First-principles data

According to r2SCAN+U, Ni2CoV3(PO4)6 in P1 has an effective electron mass along a direction 23° from [010] of 29 m₀, an electron effective mass in a direction tilted 8 degrees from the a axis of 34 m₀ and an electron effective mass me* at 9° from the (001) normal of 35 m₀.

At the r2SCAN+rVV10 level, C30H30Gd2N2O16 in P-1 shows a me* at 21° from the (010) plane normal of 15 m₀ and a me* at 6° from [10−1] of 37 m₀.

According to r²SCAN, TlAl(SO4)2 in P-3m1 has an ab-plane effective electron mass of 0.74 m₀ and a conduction-band effective mass along c of 0.93 m₀.

According to r2SCAN+rVV10, ordered CaAs0.5P0.5 in R3m has an ab-plane effective electron mass of 0.95 m₀ and a conduction-band effective mass along c of 0.10 m₀.